Simulation summary

Task: estimate the DFT-r2SCAN result for GaPd₃Sr₆ (P2₁/m).
Answer: E_f -0.4 eV per atom

Task: estimate the DFT-r2SCAN result for GaNi₃Zn₃ (R-3m).
Answer: NN Ni–Ga separation 2.44 Å and NN Ni–Zn separation 2.44 Å

Q: What does DFT-r2SCAN give for Au₂Sc₃Zn (P-3m1)?
A: The Sc 3d contribution to N(EF) in states per eV per Sc atom is 0.83, the Au 5d contribution to N(EF) in states per eV per Au atom is 0.087 and the Zn 3d contribution to N(EF) in states per eV per Zn atom is 0.012.

Task: estimate the DFT-r2SCAN result for SrTa2As2O11 (Cm) (remark: doubtful).
Answer: directional harmonic mean hole mass ⟨1/mh*⟩⁻¹ 2.202 m0

Task: estimate the r2SCAN+U result for Li2YUF8 (I-4).
Answer: absolute difference between majority- and minority-spin VBM energies 5.85 eV and conduction band edge splitting ΔEc between spin channels 0.17 eV

Task: estimate the r2SCAN+rVV10 and r2SCAN result for Al₂As₄Ba₂Ca (C2/m).
Answer: mean energy of the longitudinal polar phonons 24 meV

Task: estimate the isotropic Eliashberg theory in r2SCAN result for Ga₅Rh₃Y₂ (Ibam).
Answer: superconducting critical temperature Tc from the isotropic Eliashberg equations 0.0 K

Q: What does BLYP+D3(BJ) give for LiN₃ (R-3m) (remark: doubtful)?
A: The directional harmonic mean hole mass ⟨1/mh*⟩⁻¹ is 1.988 m0.

Q: What does DFT-r2SCAN give for NiPd₂Sb₄ (C2/m)?
A: The Ni 3d contribution to N(EF) in states per eV per Ni atom is 0.44, the Pd 4d contribution to N(EF) in states per eV per Pd atom is 0.18, the Sb 5s contribution to N(EF) in states per eV per Sb atom is 0.058 and the Sb 5p contribution to N(EF) in states per eV per Sb atom is 0.41.

Task: estimate the DFT (LDA) result for a titanium atom occupying a scandium lattice site (Ti_Sc) in CoGe₂ScZr (C2/m) (25% Ti).
Answer: near-Fermi-level density of states (DOS, window half-width ≈ 0.4 eV) 0.654 states/eV per atom

Q: What does r2SCAN+rVV10 give for GdLiSrTe₃ (Cmcm)?
A: The hole effective mass along the c axis is 0.29 m0, the effective hole mass parallel to a is 1.1 m0 and the hole effective mass along the b axis is 1.2 m0.

Task: estimate the DFT-r2SCAN result for CHfInTi (P-3m1).
Answer: average QTAIM atomic volume of Hf 14.0 Å³, average QTAIM atomic volume of Ti 10.5 Å³, average QTAIM atomic volume of In 26.8 Å³ and average QTAIM atomic volume of C 14.1 Å³

Q: What does r2SCAN with HSE06 band edges give for the interface between PdCu and 4H-SiC(000-1) (remark: this method failed its lab check)?
A: The n-SBH is 2.09 eV and the p-SBH is 1.05 eV.

Task: estimate the rVV10 result for neutral tellurium on the tin site (Te_Sn) in MoSnTe₄ (P-6m2) (24-atom cell).
Answer: near-Fermi-level density of states (DOS, window half-width ≈ 0.4 eV) 0.418 states/eV per atom

Task: estimate the r2SCAN+U result for Sr3CoMn2O9 (C2/m).
Answer: local magnetic moment on Co 2.92 μB and local magnetic moment on Mn 2.62 μB

Q: What does DFT-r2SCAN give for Ca₂Cu₄PSi₃ (P4mm)?
A: The Ca 3d contribution to N(EF) in states per eV per Ca atom is 0.21, the Cu 3d contribution to N(EF) in states per eV per Cu atom is 0.12, the Si 3p contribution to N(EF) in states per eV per Si atom is 0.38 and the P 3p contribution to N(EF) in states per eV per P atom is 0.22.